M-type holmium tantalate by r2SCAN → unit cell volume (24 atoms) 289.9 Å³
SrCdGe (Pnma) by r2SCAN+rVV10 → unit cell volume (Z = 4) 302.2 Å³, volume per atom 25.18 Å³
rhombohedral GeP2S6 (R3) by r2SCAN+rVV10 → unit cell volume (hexagonal axes) 573.5 Å³, number of formula units Z 3, volume per atom 21.24 Å³
orthorhombic copper manganese tin sulfide (Cu2MnSnS4) (Fmm2) by PBEsol → unit cell volume 630.4 Å³, number of formula units Z 4, volume per atom 19.70 Å³
zircon-type titanium orthosilicate by PBEsol → volume of the unit cell (24 atoms) 232.6 Å³
Au10ZnAgSb2 (I4/mmm) by PET-MAD-S 1.6 (machine-learned potential) → cell volume (28 atoms) 549.1 Å³, volume per atom 19.61 Å³
tetragonal ordered Mg0.75Cd0.25At2 (I-42m) by LDA → unit cell volume (24 atoms) 988.9 Å³
monoclinic Mg6YSc3Co4 (Cm) by r2SCAN → unit cell volume (28 atoms) 550.8 Å³
monoclinic Sb4PO4I (C2/m) by MACE-MPA-0 (machine-learned potential) → volume of the unit cell 412.1 Å³, number of atoms in the cell 20, volume per atom 20.61 Å³
tetragonal SmZn2Ge2 (I4/mmm) by PBE → unit cell volume 194.3 Å³, number of atoms in the cell 10
LaZr2Ni9 (R-3m) by r2SCAN → cell volume V (hexagonal axes, Z = 3) 493.9 Å³, volume per atom 13.72 Å³
tetragonal K2CdGeS4 (I-4) by LDA → unit cell volume 399.5 Å³, number of atoms in the cell 16
rhombohedral Ba2SrLu4O9 (R3) by HSE06 → conventional cell volume (hexagonal axes, Z = 3) 768.1 Å³
tetragonal tungsten trisulfide (WS3) (P4/ncc) by PBEsol → unit cell volume (16 atoms) 383.5 Å³
AlSF (P4/nmm) by GAM → volume of the unit cell 88.65 Å³, number of atoms in the cell 6
trigonal MgIn2SnO6 (P-3m1) by PET-OMat-S+D3(BJ) (machine-learned potential) → cell volume V 131.8 Å³, number of formula units Z 1
monoclinic Zr2FeSi2 (C2/m) by PET-OMat-S (machine-learned potential) → cell volume V 322.4 Å³, number of formula units Z 4, volume per atom 16.12 Å³
NaCl-type lanthanum monotelluride by r2SCAN → volume of the conventional unit cell 273.9 Å³, number of atoms in the cell 8
orthorhombic Ta6Mo2W3Co (Immm) by HSE06 → cell volume V (Z = 2) 391.0 Å³
tetragonal MnCoGa (I4mm) by MACE-MPA-0 (machine-learned potential) → cell volume V (Z = 2) 75.61 Å³
CoGe2 (C2/m) by r2SCAN → volume of the conventional unit cell 171.1 Å³, number of atoms in the cell 12
NiSbS (P213) by PBE → cell volume (12 atoms) 211.4 Å³
Ag2Se (P212121) by r2SCAN → volume of the unit cell 241.3 Å³, number of formula units Z 4
monoclinic lithium propionate (C3H5LiO2) (P21/c) by r2SCAN+rVV10 → cell volume 389.4 Å³, number of atoms in the cell 44
orthorhombic Zr8Pt4Zn3Hg (Immm) by PBEsol → unit-cell volume 579.3 Å³, number of atoms in the cell 32
tetragonal CoGa2Se4 (I-42m) by r2SCAN → cell volume V 333.0 Å³, number of formula units Z 2, volume per atom 23.79 Å³
tetragonal Zn4S2SeTe (I-42m) by vdW-DF-C09 → conventional cell volume (16 atoms) 363.4 Å³
Sn6P3Se4S2 (C2/m) by r2SCAN+D3(BJ) → cell volume V (Z = 2) 709.6 Å³
orthorhombic TaNi2 (Cmmm) by BEEF-vdW → unit cell volume (12 atoms) 160.1 Å³
monoclinic In2Al2As3Bi (Pm) by PET-MAD-S 1.6 (machine-learned potential) → unit cell volume 222.1 Å³, number of formula units Z 1
rhombohedral Hf2NbSe6 (R-3) by HSE06+D3(BJ) → volume of the conventional unit cell (hexagonal axes) 599.3 Å³, number of atoms in the cell 27
CoPd (Pm-3m) by PBEsol → cell volume V (2 atoms) 25.78 Å³, volume per atom 12.89 Å³